At the PET-OMat-S+D3(BJ) (machine-learned potential) level, Bi2Cl2I3Br (P1, No. 1) shows an E_form of -1.0 eV atom⁻¹.

At the r²SCAN level, Na2RuCl6 (P2_1/c, No. 14) shows a magnetic moment per atom of 0.0 μB/atom.

According to r²SCAN, Dy3PbC (Pm-3m, No. 221) has an unscreened intraband plasma energy of 3.38 eV, a lowest plasmon frequency of 14.03 eV, a threshold photon energy ħω_ib for interband absorption of 0.53 eV, a percentage of solar radiation absorbed by an opaque slab of 54 %, a T_lum (film thickness 10 nm) of 28 % and an interband ε2 averaged over 800–2500 nm of 10.

At the r2SCAN+U level, CsCuAsO4 (C2/m, No. 12) shows a calculated energy gap of 2.4 eV.

At the r²SCAN level, HfFePdAl (F-43m, No. 216) shows a Fe–Al nearest-neighbor distance of 2.70 Å, a Hf–Fe nearest-neighbor distance of 2.70 Å and a Pd–Al nearest-neighbor distance of 2.70 Å.

At the HSE06 + spin-orbit coupling level, holes in CsPbBr3 (P4/mbm) shows a thermopower at 300 K for a doping level of 1e+18 cm⁻³ of 287 μV/K, a thermopower at 300 K for a doping level of 1e+19 cm⁻³ of 118 μV/K and a thermopower at 300 K for a doping level of 1e+20 cm⁻³ of 35 μV/K.

According to r2SCAN+rVV10, Rb3Sc2CrTe6 (C2/m, No. 12) has a m*h,a of 0.32 mₑ, an effective mass of holes in the b direction of 0.34 mₑ and a hole effective mass mh* normal to the (001) plane of 3.5 mₑ.

According to r2SCAN+U, Rb3Ag2NiF9 (P-3m1, No. 164) (remark: metallic, and in good metals electrons carry most of the heat) has a K/G of 2.56, a longitudinal wave speed cL of 4.67 km/s, a S-wave velocity VS of 2.37 km/s, a mean sound speed of 2.65 km/s, a Debye temperature of 317 K and a minimum lattice contribution to the thermal conductivity of 0.84 W/(m·K).

According to r²SCAN, the (2 2 1) L12 FePd3 surface has a work function of 4.7 eV.

At the r2SCAN+rVV10 level, Ba2TeF2 (I4/mmm) (at 300 K) shows a κL,a of 4.8 W/(m·K), a κL,b of 4.8 W/(m·K) and a lattice thermal conductivity along the c axis of 2.7 W/(m·K).

At the GFN1-xTB (tight binding) level, Al4P3As (P-4m2, No. 115) ((001) in-plane biaxial strain of -1%) shows a lowest zone-center optical phonon frequency (negative if imaginary) of 73.29 cm⁻¹.

At the r²SCAN level, Ti3Nb13 (Amm2) shows a small-sphere absorption in water over the 400–700 nm range of 14 μm²/μm³ and a small-sphere absorption in water over the 700–1350 nm range of 3.7 μm²/μm³.

According to r²SCAN, Mg4InGa (P4/mmm, No. 123) has a 5s-projected electron count per In site in the occupied bands of 1.7, an EF-referenced center of mass of the occupied In 5s partial DOS of -5.68 eV, a 5p-projected electron count per In site in the occupied bands of 3.6, an EF-referenced center of mass of the occupied In 5p partial DOS of -1.78 eV, a 4s-projected electron count per Ga site in the occupied bands of 1.6 and an EF-referenced center of mass of the occupied Ga 4s partial DOS of -6.30 eV.

At the r²SCAN level, amorphous La2O3-TiO2-Ta2O5-WO3 (22 mol% La2O3, 19.9 mol% Ta2O5 and 15.6 mol% WO3, balance TiO2) (remark: a learned potential made the glass) shows a static dielectric constant of 24.007.

According to HSE, the neutral V_Cr defect in Cu4CrSe4 (I-42m, No. 121) (supercell size: 36 atoms) has a total spin moment per cell of 5.642 μ_B and a maximum local spin moment of 3.156 μ_B.

According to HSE06+D3, Ti8OsCu2Te (C2/m, No. 12) has a calculated energy gap of 0.0 eV.